DFT-HSE06 predicts that MgFeCr4O8 [Cm, No. 8] has a theoretical band-gap energy of 2.81 eV.